Computed values

Hf3 Re2 Tl1 (P4/mmm) by DFT (r2SCAN) => conventional cell volume (6 atoms) 114.5 Å³
Fe2 O5 Sr1 (C2/m) by r2SCAN+U => conventional cell volume 391.4 Å³, number of formula units Z 4
Pb2 Se3 Sn1 (C2/m) by PET-OMAD-S (machine-learned potential) => conventional cell volume (24 atoms) 665.5 Å³
Ni7CuIn4 (P-6m2) by DFT (PBEsol) => conventional cell volume 163.1 Å³, number of formula units Z 1